Crystal  Space group  Case  Method  Remark  Result
silicon monoarsenide  -  neutral Si vacancy (site 2 of 3) in a sheet, 36-atom supercell  DFT-r2SCAN  -  electron affinity 4.7 eV
ordered Ge0.0625Si0.9375(113)  No. 2  outermost layer GeSi15, subsurface GeSi15, from the bulk band edges  DFT-r2SCAN  -  surface electron affinity 4.3 eV
Sn3S4Se2  No. 12  atomically thin sheet, 2L  rev-vdW-DF2  -  surface electron affinity 5.5 eV
Hg2SiTe4(101)  No. 121  16.7 Å thick layer  DFT (LDA)  -  surface electron affinity 4.6 eV
Ba3Sc2Bi4(010)  No. 12  4.9 Å thick layer  HISS  -  surface electron affinity 2.6 eV
BiMnVO5(113)  No. 2  outermost layer Bi0.5O (out of BiMnVO5), subsurface a half-occupied layer of BiMnVO5, Bi0.5MnVO4 (out of BiMnVO5) and BiMnVO5, from the bulk band edges  r2SCAN+U  -  surface electron affinity 3.5 eV
Ca2WO5(20-1)  No. 5  outermost layer Ca, subsurface O, from the bulk band edges  DFT-r2SCAN  -  surface electron affinity 1.6 eV
palladium(IV) fluoride(010)  No. 43  outermost layer a half-occupied layer of F, subsurface a half-occupied layer of F and Pd, from the bulk band edges  DFT-HSE06  The electron affinity lies outside the usual range, so it may be wrong  surface electron affinity 9.8 eV
cesium diiodobromide(010)  No. 62  13.1 Å thick layer  DFT-PBEsol  -  surface electron affinity 3.8 eV
Cd3SnSe4(100)  No. 121  15.6 Å thick layer  r2SCAN+D3(BJ)  -  surface electron affinity 5.0 eV
ordered Mg0.125Zn0.875Se(110)  No. 216  outermost layer Zn4Se4, subsurface MgZn3Se4, from the bulk band edges  DFT-HSE06  -  surface electron affinity 4.0 eV
NdHO  P4/nmm  (100) surface, ending in HO over 2 Nd, from the bulk band edges  DFT-r2SCAN  4f levels left out  surface electron affinity 1.9 eV
MgCrO4  C2/m  (001) surface, ending in 2 O over Mg, from the bulk band edges  DFT-r2SCAN  -  surface electron affinity 5.0 eV
Co3Fe(PO4)4  Pm  (010) surface, ending in 2 O over Co2P2O4, from the bulk band edges  DFT-HSE06  -  surface electron affinity 6.9 eV
Cu6Zn3Sn3Se4S8(010)  No. 8  outermost layer Cu4S4 (out of Cu6S6), subsurface Zn3Sn3Se4S2, from the bulk band edges  DFT-HSE06  -  surface electron affinity 4.9 eV
K2HgCl4(010)  No. 12  8.3 Å thick layer  TASK  -  surface electron affinity 2.6 eV